Compound, Symmetry, System, Functional, Peak relaxation-time-normalized power factor at 300 K with S at least 100 μV K⁻¹ in absolute value [×10¹⁰ W/(m K² s)]
GeF2, "P2_12_12_1, #19", electrons in the conduction band, r2SCAN+SOC, 8.3